First-principles data

| Crystal | Symmetry | Functional | Result |
|---|---|---|---|
| NiCu2 | I4/mmm | LDA | volume of the unit cell 62.92 Å³; number of formula units Z 2 |
| Li2HfCl6 | P-31m | HSE06+D3 | volume of the unit cell 185.8 Å³; number of atoms in the cell 9 |